Q: What does r2SCAN give for Cs2Cd3As3 (cesium cadmium arsenide) in P4/nmm, tetragonal?
A: The total magnetic moment per formula unit is 0.00 μB.

Task: estimate the r2SCAN result for SnAs2 (tin arsenide) in C2/m, monoclinic.
Answer: net moment per formula unit 0.00 μB

Q: What does PBE give for LaPt5As (lanthanum platinum arsenide) in P4/mmm, tetragonal?
A: The net magnetic moment is 0.00 μB per formula unit.

Task: estimate the r2SCAN+rVV10 result for Ti3SnO8 (titanium tin oxide) in Immm, orthorhombic.
Answer: magnetic moment 0.00 μB per formula unit